Lu2Si2O7 (P4_32_12), (001) surface plane, a half-occupied layer of Lu2Si2O2 termination above O, O, O, O, O, Lu2Si2O2, O, O, O, O, O, Lu2Si2O2, O, O, O, O, O and Lu2Si2O2, from the bulk band edges by r²SCAN => surface IP 6.5 eV
3R-RhAgO2, (10-11) surface plane, a half-occupied layer of Ag termination above O, from the bulk band edges by r²SCAN => surface IP 5.6 eV
rock salt BaSe, (100) surface plane, BaSe termination above BaSe, from the bulk band edges by HSE06 => surface IP 4.9 eV [experiment: BaSe (cubic, Fm-3m): surface ionisation energy = 4.7 eV (298 K, photoelectric threshold)]
GaCaBaF7 (P2/c), (001) surface plane, 3 F termination above Ba, from the bulk band edges by HSE06 => surface IP 8.8 eV
Sn3Ti2S6Se4 (C2/m), freestanding sheet, 1 layer by r2SCAN+D3(BJ) => surface IP 6.1 eV
MgZnSe2 (Pmc21), (110) surface, ending in MgZnSe2 over MgZnSe2, from the bulk band edges by r2SCAN+rVV10 => surface IP 6.3 eV
VYO4 (Cmcm), (001) surface plane, a half-occupied layer of Y termination above O, from the bulk band edges by HSE06 => surface IP 6.9 eV
Pb6Se5Te (P-3m1), (10-10) surface, 11.3 Å film by HSE06 => surface IP 5.2 eV
BiZnSrH (P3m1), (11-20) surface plane, 11.2 Å film by PBEsol => surface IP 4.3 eV
AlInAg2Se4 (I-4), (101) surface plane, Ag termination above Se and Ag, from the bulk band edges by HSE06 => surface IP 6.1 eV
CuLuO2 (P6_3/mmc), (10-11) surface plane, a half-occupied layer of Lu termination above O, from the bulk band edges by r²SCAN => surface IP 3.4 eV
LaAl3O6 (C2/c), (001) surface, 8.2 Å film by PBEsol+D3(BJ) => surface IP 5.9 eV
Hg2Zn2S3Se (Cm), (010) surface, 4.0 Å film by r²SCAN => surface IP 6.1 eV
BeGeSb2 (I-42d), (101) surface, ending in half a plane of Sb over Be, from the bulk band edges by r2SCAN+rVV10 => surface IP 4.3 eV
BaLaCuS3 (Pnma), (100) surface, ending in half a plane of Cu over S, Ba, S, S, La, La, S, S, Ba, S and 2 Cu, from the bulk band edges by r²SCAN => surface IP 4.3 eV
ZnHgBe2S4 (Cm), (010) surface plane, 5.5 Å film by r²SCAN => surface IP 6.2 eV
MgCaP2Se6 (R3), freestanding sheet, 3 layers by LDA => surface IP 6.4 eV
wurtz-stannite FeCu2SiS4, (110) surface plane, FeS termination above CuS, from the bulk band edges by r²SCAN => surface IP 5.2 eV
GeSi7O16 (P3_121), (01-11) surface plane, 4 O termination above Ge2Si10O16, from the bulk band edges by r²SCAN => surface IP 9.4 eV
Ta2MgS4 (Imm2), (010) surface plane, Mg termination above 2 S, from the bulk band edges by r²SCAN => surface IP 3.8 eV
Cd3Te2Se (Cc), (010) surface plane, Cd termination above Te, from the bulk band edges by HSE06 => surface IP 5.9 eV
Ag2BrI, sheet by SCAN (remark: doubtful) => IP 6.3 eV
MgSrO2 (Pnma), (100) surface plane, Mg (out of SrMg) termination above a half-occupied layer of O, Sr (out of SrMg), O, O, SrMg, 2 O, SrMg and O, from the bulk band edges by HSE06 => surface IP 4.5 eV
LaCaN3 (I4_1md), (100) surface plane by r²SCAN => surface IP 2.3 eV
HfY2O5 (Cmcm), (110) surface plane, 2 O termination above O, from the bulk band edges by HSE06 => surface IP 6.8 eV
UP2S7 (Fddd), (113) surface plane, a half-occupied layer of S termination above S, a half-occupied layer of S and PS, from the bulk band edges by HSE06 => surface IP 7.3 eV
ZrNa2Ge2O7 (P-1), (001) surface plane, NaO termination above GeO2, from the bulk band edges by r²SCAN => surface IP 7.1 eV